{"formula": "Bi₂Cd₂O₇", "sg": "C2/m", "xc": "DFT-PBEsol", "volume of the conventional unit cell (Z = 2) [Å³]": 364.8}
{"formula": "Al₂Sr₃Sb₄", "sg": "C2/m", "xc": "r2SCAN+rVV10", "volume of the conventional unit cell (18 atoms) [Å³]": 564.5}
{"formula": "RuAlTi₂O₆", "sg": "R3", "xc": "DFT-PBE", "volume of the conventional unit cell (hexagonal axes, 30 atoms) [Å³]": 304.9}
{"formula": "Cu3Au-type MnNi₃", "xc": "DFT-PBEsol", "volume of the conventional unit cell (Z = 1) [Å³]": 43.04}